First-principles data

Calculations on Zr2In5 [P4/mbm] with r2SCAN yield a Drude plasma frequency of 3.11 eV, a Fermi velocity vF (rms) of 4.14 ×10⁵ m/s, an interconnect figure of merit ρλ of 22.6 ×10⁻¹⁶ Ω m², a minimum unscreened plasma frequency of 1.90 eV, a maximum plasma frequency of 4.66 eV and a ρλ product along the best axis of 10.3 ×10⁻¹⁶ Ω m².
With r2SCAN, we obtain for La5Cu2Al [I4/mcm] a Drude plasma frequency of 2.30 eV, a Fermi velocity vF (rms) of 2.28 ×10⁵ m/s, an interconnect figure of merit ρλ of 23.8 ×10⁻¹⁶ Ω m², a minimum unscreened plasma frequency of 2.20 eV, a maximum plasma frequency of 2.47 eV and a ρλ product along the best axis of 21.7 ×10⁻¹⁶ Ω m².
Calculations on FeNi4Zn5 [P4/mmm] with r2SCAN yield a Drude plasma frequency of 4.75 eV, a Fermi velocity vF (rms) of 5.48 ×10⁵ m/s, an interconnect figure of merit ρλ of 12.7 ×10⁻¹⁶ Ω m², a minimum unscreened plasma frequency of 4.73 eV, a maximum plasma frequency of 4.77 eV and a ρλ product along the best axis of 12.5 ×10⁻¹⁶ Ω m².
With r2SCAN, we obtain for LaRhAl4Si2 [P4/mmm] a Drude plasma frequency of 3.79 eV, a Fermi velocity vF (rms) of 5.65 ×10⁵ m/s, an interconnect figure of merit ρλ of 21.1 ×10⁻¹⁶ Ω m², a minimum unscreened plasma frequency of 3.11 eV, a maximum plasma frequency of 4.09 eV and a ρλ product along the best axis of 18.5 ×10⁻¹⁶ Ω m².
With r2SCAN, we obtain for GdIrSi [Pnma] a Drude plasma frequency of 2.53 eV, a Fermi velocity vF (rms) of 3.75 ×10⁵ m/s, an interconnect figure of merit ρλ of 30.7 ×10⁻¹⁶ Ω m², a minimum unscreened plasma frequency of 2.33 eV, a maximum plasma frequency of 2.68 eV and a ρλ product along the best axis of 27.4 ×10⁻¹⁶ Ω m².
With r2SCAN, we obtain for Y6Ni20P13 [P-6] a Drude plasma frequency of 2.01 eV, a Fermi velocity vF (rms) of 1.95 ×10⁵ m/s, an interconnect figure of merit ρλ of 26.4 ×10⁻¹⁶ Ω m², a minimum unscreened plasma frequency of 1.46 eV, a maximum plasma frequency of 2.80 eV and a ρλ product along the best axis of 14.9 ×10⁻¹⁶ Ω m².
Calculations on SrScBi3 [Pbcm] with r²SCAN+rVV10 yield a Drude plasma frequency of 4.22 eV, a Fermi velocity vF (rms) of 7.51 ×10⁵ m/s, an interconnect figure of merit ρλ of 29.7 ×10⁻¹⁶ Ω m², a minimum unscreened plasma frequency of 0.43 eV, a maximum plasma frequency of 5.18 eV and a ρλ product along the best axis of 20.1 ×10⁻¹⁶ Ω m².
Calculations on Sr2Ir3AuSb4 [P-4m2] with r2SCAN yield a Drude plasma frequency of 4.12 eV, a Fermi velocity vF (rms) of 5.84 ×10⁵ m/s, an interconnect figure of merit ρλ of 17.5 ×10⁻¹⁶ Ω m², a minimum unscreened plasma frequency of 2.34 eV, a maximum plasma frequency of 4.77 eV and a ρλ product along the best axis of 13.2 ×10⁻¹⁶ Ω m².
With r2SCAN, we obtain for VNiPt3 [C2/c] a Drude plasma frequency of 2.56 eV, a Fermi velocity vF (rms) of 1.83 ×10⁵ m/s, an interconnect figure of merit ρλ of 15.8 ×10⁻¹⁶ Ω m², a minimum unscreened plasma frequency of 1.92 eV, a maximum plasma frequency of 3.33 eV and a ρλ product along the best axis of 10.6 ×10⁻¹⁶ Ω m².
With r2SCAN, we obtain for MgPd4Sb [C2/m] a Drude plasma frequency of 5.62 eV, a Fermi velocity vF (rms) of 6.71 ×10⁵ m/s, an interconnect figure of merit ρλ of 11.2 ×10⁻¹⁶ Ω m², a minimum unscreened plasma frequency of 4.80 eV, a maximum plasma frequency of 6.45 eV and a ρλ product along the best axis of 8.96 ×10⁻¹⁶ Ω m².
Calculations on Rb6ZrF12 [R-3] with r2SCAN yield a Drude plasma frequency of 0.15 eV, a Fermi velocity vF (rms) of 0.13 ×10⁵ m/s, an interconnect figure of merit ρλ of 300 ×10⁻¹⁶ Ω m², a minimum unscreened plasma frequency of 0.12 eV, a maximum plasma frequency of 0.17 eV and a ρλ product along the best axis of 266 ×10⁻¹⁶ Ω m².
Calculations on HfZrPd2Ag2In2 [P-4m2] with r2SCAN yield a Drude plasma frequency of 4.04 eV, a Fermi velocity vF (rms) of 5.70 ×10⁵ m/s, an interconnect figure of merit ρλ of 17.7 ×10⁻¹⁶ Ω m², a minimum unscreened plasma frequency of 3.94 eV, a maximum plasma frequency of 4.08 eV and a ρλ product along the best axis of 17.5 ×10⁻¹⁶ Ω m².
Calculations on Sr2EuMoO6 [P21/c] with r2SCAN yield a Drude plasma frequency of 0.75 eV, a Fermi velocity vF (rms) of 1.01 ×10⁵ m/s, an interconnect figure of merit ρλ of 113 ×10⁻¹⁶ Ω m², a minimum unscreened plasma frequency of 0.72 eV, a maximum plasma frequency of 0.79 eV and a ρλ product along the best axis of 105 ×10⁻¹⁶ Ω m².
With r2SCAN, we obtain for Sr2MgIr4Ga3 [P-4m2] a Drude plasma frequency of 3.29 eV, a Fermi velocity vF (rms) of 5.21 ×10⁵ m/s, an interconnect figure of merit ρλ of 25.8 ×10⁻¹⁶ Ω m², a minimum unscreened plasma frequency of 2.66 eV, a maximum plasma frequency of 3.57 eV and a ρλ product along the best axis of 21.9 ×10⁻¹⁶ Ω m².
Calculations on Y3Pt3Zn [Cmcm] with r2SCAN yield a Drude plasma frequency of 3.41 eV, a Fermi velocity vF (rms) of 3.95 ×10⁵ m/s, an interconnect figure of merit ρλ of 18.8 ×10⁻¹⁶ Ω m², a minimum unscreened plasma frequency of 2.16 eV, a maximum plasma frequency of 4.66 eV and a ρλ product along the best axis of 11.5 ×10⁻¹⁶ Ω m².
Calculations on Ba2Pd3P [Pmm2] with r2SCAN yield a Drude plasma frequency of 3.12 eV, a Fermi velocity vF (rms) of 4.61 ×10⁵ m/s, an interconnect figure of merit ρλ of 26.0 ×10⁻¹⁶ Ω m², a minimum unscreened plasma frequency of 1.12 eV, a maximum plasma frequency of 3.90 eV and a ρλ product along the best axis of 16.6 ×10⁻¹⁶ Ω m².
Calculations on Ag2BiMnS4 [Pmn21] with r2SCAN yield a Drude plasma frequency of 1.36 eV, a Fermi velocity vF (rms) of 2.43 ×10⁵ m/s, an interconnect figure of merit ρλ of 67.9 ×10⁻¹⁶ Ω m², a minimum unscreened plasma frequency of 1.13 eV, a maximum plasma frequency of 1.61 eV and a ρλ product along the best axis of 52.2 ×10⁻¹⁶ Ω m².
With r2SCAN, we obtain for YScRh2 [P4/mmm] a Drude plasma frequency of 4.70 eV, a Fermi velocity vF (rms) of 6.66 ×10⁵ m/s, an interconnect figure of merit ρλ of 15.4 ×10⁻¹⁶ Ω m², a minimum unscreened plasma frequency of 4.61 eV, a maximum plasma frequency of 4.75 eV and a ρλ product along the best axis of 15.4 ×10⁻¹⁶ Ω m².
With r2SCAN, we obtain for Ba4Mg3Zn [Pmm2] a Drude plasma frequency of 2.29 eV, a Fermi velocity vF (rms) of 3.21 ×10⁵ m/s, an interconnect figure of merit ρλ of 33.1 ×10⁻¹⁶ Ω m², a minimum unscreened plasma frequency of 1.25 eV, a maximum plasma frequency of 2.92 eV and a ρλ product along the best axis of 20.4 ×10⁻¹⁶ Ω m².
Calculations on Sr2Pd4Zn3In [P-4m2] with r2SCAN yield a Drude plasma frequency of 4.49 eV, a Fermi velocity vF (rms) of 6.42 ×10⁵ m/s, an interconnect figure of merit ρλ of 17.0 ×10⁻¹⁶ Ω m², a minimum unscreened plasma frequency of 3.92 eV, a maximum plasma frequency of 4.76 eV and a ρλ product along the best axis of 15.2 ×10⁻¹⁶ Ω m².
Calculations on Zr3VZn8 [R3m] with r2SCAN yield a Drude plasma frequency of 2.45 eV, a Fermi velocity vF (rms) of 3.25 ×10⁵ m/s, an interconnect figure of merit ρλ of 28.8 ×10⁻¹⁶ Ω m², a minimum unscreened plasma frequency of 2.28 eV, a maximum plasma frequency of 2.54 eV and a ρλ product along the best axis of 26.7 ×10⁻¹⁶ Ω m².
With r2SCAN, we obtain for CaY2MgO [P4/mmm] a Drude plasma frequency of 2.05 eV, a Fermi velocity vF (rms) of 2.13 ×10⁵ m/s, an interconnect figure of merit ρλ of 27.2 ×10⁻¹⁶ Ω m², a minimum unscreened plasma frequency of 1.15 eV, a maximum plasma frequency of 2.37 eV and a ρλ product along the best axis of 20.5 ×10⁻¹⁶ Ω m².
With r2SCAN, we obtain for LaPdSn3 [Pmn21] a Drude plasma frequency of 3.02 eV, a Fermi velocity vF (rms) of 6.02 ×10⁵ m/s, an interconnect figure of merit ρλ of 34.9 ×10⁻¹⁶ Ω m², a minimum unscreened plasma frequency of 2.05 eV, a maximum plasma frequency of 3.75 eV and a ρλ product along the best axis of 25.8 ×10⁻¹⁶ Ω m².
With r2SCAN, we obtain for Nb8Ir [Fmmm] a Drude plasma frequency of 5.53 eV, a Fermi velocity vF (rms) of 4.94 ×10⁵ m/s, an interconnect figure of merit ρλ of 9.00 ×10⁻¹⁶ Ω m², a minimum unscreened plasma frequency of 5.51 eV, a maximum plasma frequency of 5.54 eV and a ρλ product along the best axis of 8.77 ×10⁻¹⁶ Ω m².